First-principles data

With LDA, we obtain for Cs4TlI4Cl [#79] an average volume per atom of 48 Å³ per atom.